Q: What does r2SCAN give for PbCu2O2 (C2/c)?
A: The ⟨q_Bader⟩(Pb) is 1.25 e, the ⟨q_Bader⟩(Cu) is 0.56 e and the ⟨q_Bader⟩(O) is -1.19 e.

Q: What does r2SCAN give for HfTiSi2As2 (P4mm)?
A: The ⟨q_Bader⟩(Hf) is 1.63 e, the ⟨q_Bader⟩(Ti) is 1.41 e, the ⟨q_Bader⟩(Si) is -0.56 e and the ⟨q_Bader⟩(As) is -0.96 e.

Q: What does r²SCAN+rVV10 give for PbBi4S7 (Cm)?
A: The ⟨q_Bader⟩(Pb) is 1.10 e, the ⟨q_Bader⟩(Bi) is 1.38 e and the ⟨q_Bader⟩(S) is -0.94 e.

Task: estimate the r2SCAN result for Hf2CuP (P21/m).
Answer: ⟨q_Bader⟩(Hf) 1.46 e, ⟨q_Bader⟩(Cu) -1.22 e and ⟨q_Bader⟩(P) -1.70 e

Q: What does r²SCAN+U give for Ni2MnF6 (P-31m)?
A: The ⟨q_Bader⟩(Ni) is 1.49 e, the ⟨q_Bader⟩(Mn) is 1.69 e and the ⟨q_Bader⟩(F) is -0.78 e.

Q: What does r²SCAN+rVV10 give for ZrSiTe (zirconium silicon telluride) (P4/nmm)?
A: The ⟨q_Bader⟩(Zr) is 1.59 e, the ⟨q_Bader⟩(Si) is -0.66 e and the ⟨q_Bader⟩(Te) is -0.93 e.

Q: What does r2SCAN give for MgIrNbO6 (P42nm)?
A: The ⟨q_Bader⟩(Mg) is 1.77 e, the ⟨q_Bader⟩(Ir) is 2.13 e, the ⟨q_Bader⟩(Nb) is 2.89 e and the ⟨q_Bader⟩(O) is -1.13 e.

Q: What does r2SCAN give for BiMnIn2S6 (P-1)?
A: The ⟨q_Bader⟩(Bi) is 1.41 e, the ⟨q_Bader⟩(Mn) is 1.38 e, the ⟨q_Bader⟩(In) is 1.35 e and the ⟨q_Bader⟩(S) is -0.92 e.

Q: What does r2SCAN give for Rb2Al2P2O (C2/m)?
A: The ⟨q_Bader⟩(Rb) is 0.78 e, the ⟨q_Bader⟩(Al) is 2.29 e, the ⟨q_Bader⟩(P) is -2.21 e and the ⟨q_Bader⟩(O) is -1.73 e.

Q: What does r2SCAN give for Al4CO4 (aluminum tetraoxycarbide) (Cmc21)?
A: The ⟨q_Bader⟩(Al) is 2.50 e, the ⟨q_Bader⟩(C) is -3.05 e and the ⟨q_Bader⟩(O) is -1.74 e.

Task: estimate the r2SCAN result for KEuP3O9 (P-6c2).
Answer: ⟨q_Bader⟩(K) 0.90 e, ⟨q_Bader⟩(Eu) 1.70 e, ⟨q_Bader⟩(P) 3.87 e and ⟨q_Bader⟩(O) -1.58 e

Q: What does r2SCAN give for Ti2Pd9Sn (P4/mmm)?
A: The ⟨q_Bader⟩(Ti) is 1.59 e, the ⟨q_Bader⟩(Pd) is -0.45 e and the ⟨q_Bader⟩(Sn) is 0.83 e.